Computed values

| crystal | space group | case | theory | remark | result |
|---|---|---|---|---|---|
| CuHg2GaS4 | I-4 | - | r2SCAN+SOC | The undoped crystal's own electrons and holes change the coefficient by 10 μV/K or more up to 10¹⁸ per cm³ at 300 K, up to 10²⁰ at 600 K and up to 10²⁰ at 900 K, and the second set's often at heavier doping and lower temperature too. Those values, of which some even have their sign reversed, hang on the gap, and on giving electrons and holes the same relaxation time. r2SCAN usually makes a gap too narrow. HSE06 gives these bands a gap of 0.97 eV | intrinsic σ/τ at 300 K 0.075 ×10¹⁸ per Ω m s; intrinsic σ/τ at 600 K 0.76 ×10¹⁸ per Ω m s; intrinsic σ/τ at 900 K 2.0 ×10¹⁸ per Ω m s |
| novgorodovaite (Ca2(C2O4)Cl2·2H2O) | - | (110) surface, Ca termination above OH | DFT (r2SCAN) | - | surface energy per unit area 0.5 J/m2 |
| PtCu4Au | Pmmm | - | DFT (r2SCAN) | - | Fermi-level DOS including spin-orbit effects 0.30 per eV per atom |
| SmZnTl | P63/mmc | - | DFT (r2SCAN) | - | Zn–Tl nearest-neighbor distance 2.69 Å; Sm–Zn nearest-neighbor distance 3.30 Å |
| rhombohedral NdAlO3(11-20) covered by body-centered cubic Nb(110), lattice match 3 | - | - | r2SCAN+rVV10 | - | shortest interfacial contact distance 2.13 Å; potential step due to the interface dipole 1.05 eV |
| BaMg3GeN4 | Cm | - | DFT (r2SCAN) | signs depend on the cell's orientation | lattice contribution to the linear electro-optic coefficient r31 -1.92 pm/V; lattice contribution to the linear electro-optic coefficient r62 1.67 pm/V; lattice contribution to the linear electro-optic coefficient r53 -1.22 pm/V; lattice contribution to the linear electro-optic coefficient r51 0.40 pm/V; lattice contribution to the linear electro-optic coefficient r21 0.31 pm/V; lattice contribution to the linear electro-optic coefficient r13 -0.22 pm/V |
| AgGa(SeO4)2 | C2/m | at T = 300 K | DFT (r2SCAN) | - | frequency below which phonons contribute 90% of κL 319 1/cm |
| BaAg2Sn3 | P6/mmm | - | DFT-PBEsol | - | elastic stiffness constant C33 114.0 GPa; elastic stiffness constant C44 13.01 GPa; ν (Hill average) 0.374; vL (polycrystal) 3.183 km s⁻¹; transverse sound velocity vt of the polycrystalline aggregate 1.426 km s⁻¹; elastic Debye temperature θD 161.3 K |
| L12 ThRh3(111) covered by 3C-Ag(111) | - | - | r2SCAN+rVV10 | - | work of separation (WoS) 2.80 J/m2; shortest interfacial contact distance 2.82 Å; contact potential Vc 0.527 eV |
| InAl3N3Sb | P3m1 | - | DFT-PBEsol | - | frequency of the lowest Γ-point optical mode (negative values denote imaginary frequencies) 19.99 1/cm |
| CaRu2Al9 | P6/mmm | - | DFT (r2SCAN) | - | PDOS(EF) of calcium 3d orbitals per eV per atom of Ca 0.22; PDOS(EF) of ruthenium 4d orbitals per eV per atom of Ru 0.48; PDOS(EF) of aluminum 3p orbitals per eV per atom of Al 0.14 |
| Fr2MoOI5 | I4mm | uniaxial strain ∥ [110]: -3% | r2SCANh | not the ground state | total magnetic moment per atom 0.1 μB per atom |